Compound, Symmetry, Method, Result
KLiMg2Bi2, P4mm, PET-OMat-S (machine-learned potential), conventional cell volume 199.1 Å³; number of formula units Z 1; volume per atom 33.18 Å³
copper(I) orthovanadate, "I4̄2m, tetragonal", r2SCAN+U, unit-cell volume 183.8 Å³; number of formula units Z 2
Pb₂LuAsS₆, "P4/mmm, tetragonal", PBEsol, volume of the unit cell (Z = 1) 238.7 Å³
MnCsBr₂Cl₂, "R3̄, rhombohedral", r2SCAN, "volume of the conventional unit cell (hexagonal axes, 54 atoms) 1831 Å³"
Al₂Cu₂Si₅Se₈S₂, "C2, monoclinic", r2SCAN+rVV10, cell volume 902.9 Å³; number of formula units Z 2
TiHfC2, R-3m, LAK, unit cell volume (hexagonal axes) 138.5 Å³; number of formula units Z 3
NbAsO₄, "P2₁, monoclinic", r2SCAN, cell volume 198.8 Å³; number of formula units Z 2
Ti₂N₂O, "Cmc2₁, orthorhombic", PBE, cell volume 333.0 Å³; number of formula units Z 4